Simulation summary

glassy Zr–Ta–N (50 at.% Zr, 10 at.% Ta and 40 at.% N) | DFT-r2SCAN (remark: a learned potential made the glass; some cells are partly ordered) | vibrational entropy at 300 K: 2.92 k_B per atom | zero-point energy: 53.4 meV/atom
Al23SnB8N32 (P1) | a learned potential, harmonic, on a structure that the potential relaxed and DFT didn't | ratio of the lowest phonon gap's upper edge to its lower (1 if there is no gap) by a learned potential: 1.04 | zero-point energy by a learned potential: 106.7 meV per atom | vibrational entropy at 298 K by a learned potential: 621 J/(mol K)
K3Tb(PO4)2 (P21/m) | DFT-r2SCAN | vibrational entropy (50 K): 24 J/(mol K) | vibrational entropy (100 K): 90 J/(mol K) | vibrational entropy (200 K): 209 J/(mol K) | vibrational entropy (298 K): 301 J/(mol K) | vibrational entropy (600 K): 500 J/(mol K) | vibrational entropy (1000 K): 666 J/(mol K)
tetragonal Ni$_{4}$Zn$_{3}$Ge (I4/mmm) | DFT-r2SCAN | energy above hull: 17 meV/atom | cohesive energy: 3.60 eV/atom | states at Fermi level: 0.57 per eV per atom | unenhanced Sommerfeld coefficient: 10.80 mJ/(mol K²) | density: 8.93 g/cm³
hexagonal LiTaO$_{2}$ (P6$_{3}$/mmc) | DFT-r2SCAN | vibrational entropy (50 K): 2.0 J/(mol K) | vibrational entropy (100 K): 10.4 J/(mol K) | vibrational entropy (200 K): 36.8 J/(mol K) | vibrational entropy (298 K): 63.6 J/(mol K) | vibrational entropy (600 K): 123.2 J/(mol K) | vibrational entropy (1000 K): 171.6 J/(mol K)
orthorhombic TiMoB$_{2}$ (Amm2) | PBEsol+DMFT at 600 K with a fixed double counting | magnetic ions' share of the states at the poorer edge of the gap by DMFT, taken as 0 if there is no gap or a wide band sets it: 0.00 % | electronic heat capacity coefficient by DMFT: 1.816 mJ/(mol K²)
orthorhombic Ba$_{4}$SnSbO (Cmcm) | r²SCAN+rVV10 | energy above hull: 82 meV/atom | cohesive energy: 4.12 eV/atom | states at Fermi level: 0.43 per eV per atom | unenhanced Sommerfeld coefficient: 7.14 mJ/(mol K²) | density: 5.26 g/cm³ | formation energy with spin-orbit coupling: -1.552 eV/atom
orthorhombic Ca$_{3}$Pd$_{4}$Ge$_{4}$ (Immm) | a learned potential, harmonic, on a structure that the potential relaxed and DFT didn't | ratio of the lowest phonon gap's upper edge to its lower (1 if there is no gap) by a learned potential: 1.08 | zero-point energy by a learned potential: 27.9 meV per atom | vibrational entropy at 298 K by a learned potential: 392 J/(mol K)
CaZn2BiSb (P3m1) | r²SCAN+rVV10 | energy above hull: 42 meV/atom | cohesive energy: 2.64 eV/atom | states at Fermi level: 0.02 per eV per atom | unenhanced Sommerfeld coefficient: 0.30 mJ/(mol K²) | density: 6.41 g/cm³ | formation energy with spin-orbit coupling: -0.439 eV/atom
CoReO4 (Cmmm) | PBEsol+DMFT | electronic heat capacity coefficient γ: 7.680 mJ/(mol K²)
rhombohedral MgZrO$_{3}$ (R3c) | first-order quasi-harmonic phonons in HSE06 (with r²SCAN's k-mesh correction) | mean linear thermal expansion at 300 K by HSE06: 8.0 10⁻⁶/K | mean linear thermal expansion from 300 to 1000 K by HSE06: 9.6 10⁻⁶/K | mean Grüneisen parameter at 300 K by HSE06: 1.40 | thermal pressure coefficient at 300 K by HSE06: 3.84 MPa/K | Reuss bulk modulus at 300 K by HSE06: 158.6 GPa | heat capacity at constant pressure at 300 K by HSE06: 96.0 J/(mol K)
tetragonal LaFeIn$_{5}$ (P4/mmm) | DFT-r2SCAN | energy above hull: 39 meV/atom | cohesive energy: 3.25 eV/atom | states at Fermi level: 0.35 per eV per atom | unenhanced Sommerfeld coefficient: 5.74 mJ/(mol K²) | density: 7.47 g/cm³
trigonal Sr$_{2}$(CN$_{2}$)F$_{2}$ (P$\bar{3}$m1) | DFT-r2SCAN | isochoric heat capacity (50 K): 27.3 J/(mol K) | isochoric heat capacity (100 K): 74.2 J/(mol K) | isochoric heat capacity (200 K): 120.4 J/(mol K) | isochoric heat capacity (298 K): 137.2 J/(mol K) | isochoric heat capacity (600 K): 156.8 J/(mol K) | isochoric heat capacity (1000 K): 165.9 J/(mol K)
rhombohedral Ba$_{4}$CoRe$_{2}$O$_{12}$ (R$\bar{3}$m) | r²SCAN+U | isochoric heat capacity (50 K): 89 J/(mol K) | isochoric heat capacity (100 K): 194 J/(mol K) | isochoric heat capacity (200 K): 315 J/(mol K) | isochoric heat capacity (298 K): 378 J/(mol K) | isochoric heat capacity (600 K): 445 J/(mol K) | isochoric heat capacity (1000 K): 462 J/(mol K)
tetragonal SrRuRhP$_{2}$ (I$\bar{4}$m2) | DFT-r2SCAN | energy above hull: 0.0 meV/atom | cohesive energy: 5.15 eV/atom | states at Fermi level: 0.30 per eV per atom | unenhanced Sommerfeld coefficient: 3.60 mJ/(mol K²) | density: 6.33 g/cm³
orthorhombic Ca$_{3}$RhIn (Fmmm) | DFT-r2SCAN | energy above hull: 45 meV/atom | cohesive energy: 3.24 eV/atom | states at Fermi level: 0.59 per eV per atom | unenhanced Sommerfeld coefficient: 6.95 mJ/(mol K²) | density: 4.16 g/cm³